Computed values

[PBEsol with spin–orbit coupling] hcp Re (P63/mmc): transition temperature Tc calculated with μ* set to 0.10 = 2.7 K, transition temperature Tc calculated with μ* set to 0.16 = 0.88 K
[r2SCAN] YPdZn (No. 189): transition temperature Tc calculated with μ* set to 0.10 = 3.6 K, transition temperature Tc calculated with μ* set to 0.16 = 1.8 K
[PBEsol with spin–orbit coupling] YPt₄Au (No. 216): transition temperature Tc calculated with μ* set to 0.10 = 2.6 K, transition temperature Tc calculated with μ* set to 0.16 = 1.4 K
[r2SCAN] Re₃N (No. 187): transition temperature Tc calculated with μ* set to 0.10 = 2.9 K, transition temperature Tc calculated with μ* set to 0.16 = 0.85 K
[PBEsol with spin–orbit coupling] RuSn₂ (No. 140): transition temperature Tc calculated with μ* set to 0.10 = 2.7 K, transition temperature Tc calculated with μ* set to 0.16 = 1.1 K
[PBEsol with spin–orbit coupling] Ca3PtAl3Ge2 (P-62m): transition temperature Tc calculated with μ* set to 0.10 = 0.00 K, transition temperature Tc calculated with μ* set to 0.16 = 0.00 K
[r2SCAN] LaNiSi (I41md): transition temperature Tc calculated with μ* set to 0.10 = 7.0 K, transition temperature Tc calculated with μ* set to 0.16 = 3.9 K
[r2SCAN] 3R-calcium digermanide (No. 166): transition temperature Tc calculated with μ* set to 0.10 = 0.00 K, transition temperature Tc calculated with μ* set to 0.16 = 0.00 K